DFT-r2SCAN gives NpPd₂Au₃ [Imm2] an E_above_hull of 0.0 meV/atom, an E_coh of 4.36 eV/atom, a Fermi-level density of states of 0.20 per eV per atom, a band-structure Sommerfeld coefficient γ_band of 2.82 mJ/(mol K²), a density of 15.27 g/cm^3 and an energy of formation including the spin-orbit interaction of -0.532 eV/atom.
DFT-r2SCAN predicts that Zr5Cr [P4/mmm] has an E_above_hull of 105 meV/atom, an E_coh of 5.22 eV/atom, a Fermi-level density of states of 1.18 per eV per atom, a band-structure Sommerfeld coefficient γ_band of 16.62 mJ/(mol K²) and a density of 6.36 g/cm^3.
DFT-r2SCAN predicts that CoNi₂Bi₂S₂ [C2/m] has an E_above_hull of 49 meV/atom, an E_coh of 3.76 eV/atom, a Fermi-level density of states of 0.29 per eV per atom, a band-structure Sommerfeld coefficient γ_band of 4.83 mJ/(mol K²), a density of 8.54 g/cm^3 and an energy of formation including the spin-orbit interaction of -0.233 eV/atom.
DFT-r2SCAN gives Fe₁₆SiC₄ [C2/m] an E_above_hull of 103 meV/atom, an E_coh of 5.18 eV/atom, a Fermi-level density of states of 0.51 per eV per atom, a band-structure Sommerfeld coefficient γ_band of 25.2 mJ/(mol K²) and a density of 7.47 g/cm^3.
DFT-r2SCAN gives Sc₂PdGe₃ [Cm] an E_above_hull of 114 meV/atom, an E_coh of 4.65 eV/atom, a Fermi-level density of states of 0.54 per eV per atom, a band-structure Sommerfeld coefficient γ_band of 7.68 mJ/(mol K²) and a density of 6.41 g/cm^3.
DFT-r2SCAN gives MgPd₂P [Pnma] an E_above_hull of 4 meV/atom, an E_coh of 4.00 eV/atom, a Fermi-level density of states of 0.26 per eV per atom, a band-structure Sommerfeld coefficient γ_band of 2.44 mJ/(mol K²) and a density of 7.20 g/cm^3.
DFT-r2SCAN gives Nb₆PtCu [Pm3̄] an E_above_hull of 41 meV/atom, an E_coh of 6.23 eV/atom, a Fermi-level density of states of 1.19 per eV per atom, a band-structure Sommerfeld coefficient γ_band of 22.40 mJ/(mol K²), a density of 9.98 g/cm^3 and an energy of formation including the spin-orbit interaction of -0.217 eV/atom.
r²SCAN+rVV10 predicts that Tl₄SeS [C2/m] has an E_above_hull of 19 meV/atom, an E_coh of 2.93 eV/atom, a Fermi-level density of states of 0.06 per eV per atom, a band-structure Sommerfeld coefficient γ_band of 0.78 mJ/(mol K²), a density of 8.36 g/cm^3 and an energy of formation including the spin-orbit interaction of -0.336 eV/atom.